Calculated properties

compound; symmetry; system; theory; volume per atom [Å³/atom]
La2Ge3Te5Se5; Pmn2_1; -; vdW-DF3-opt2; 27.7
CsMgAlP2; C2/m; -; hybrid DFT (HSE06); 27.5
Ni2IrGa; F-43m; -; DFT (r2SCAN); 12.3
Ra2Cu2CmNbO8; P4/mmm; -; r2SCAN+U; 13.9
In2S (indium(I) sulfide); Cmcm; -; DFT (r2SCAN); 24.8
Gd7Cu16ZnO32; P1; -; hybrid DFT (HSE06); 11.0
Ti2MoNi; Fm-3m; -; PET-OMat-S (machine-learned potential); 14.5
CdGaSbTe; R3m; -; DFT-PBEsol; 31.2
CrRh2Sn; I4/mmm; -; DFT (LDA); 14.4
W4Re3CN2; P-6m2; -; DFT (r2SCAN); 12.2
SiTe2; I4/mcm; -; MACE-MPA-0 (machine-learned potential); 26.3
Cr2CoRh; Pmmm; -; DFT (r2SCAN); 12.9
Po2Te; P-3m1; -; DFT (r2SCAN); 35.6
half-Heusler YPdSb; -; -3.6% equibiaxial strain in (001); SevenNet-l3i5 (machine-learned potential); 23.4
MnPt6Ga; P4/mmm; -; DFT (r2SCAN); 14.9
Ni2InGe; P2_1/m; -; DFT (r2SCAN); 15.2